When CeVB3 [P21/m] is calculated with DFT-r2SCAN, the net magnetisation is 0.00 μB per formula unit. We ran r2SCAN+rVV10 on Fe₅CoRhPd₃ [P4mm] (remark: another spin order may be lower) and found that its magnetic moment is 19.47 μB/formula unit. When AgYOS [P4/nmm] is calculated with r2SCAN+rVV10, the total magnetic moment is 0.00 μB/formula unit. We ran r2SCAN+rVV10 on Ru₂SiO₇ [I4̄m2] and found that its magnetic moment per formula unit is 0.00 μB.